First-principles data

Task: estimate the r2SCAN+rVV10 result for Bi2GeS4 (space group R-3m).
Answer: cell volume V (hexagonal axes, 21 atoms) 509.7 Å³ and volume per atom 24.27 Å³

Q: What does HSE12s give for Mn2Fe3Ge (space group P63/mmc) (remark: doubtful)?
A: The cell volume V is 188.9 Å³ and the number of atoms in the cell is 12.

Task: estimate the r2SCAN result for Ba3V2O7 (space group I4/mmm).
Answer: cell volume V (Z = 2) 331.0 Å³

Q: What does HSE06 give for Cu2Ag3 (space group C2/m) (remark: doubtful: it relaxed to a cell whose proportions differ from the given one's by over 8%)?
A: The cell volume V (Z = 2) is 155.2 Å³.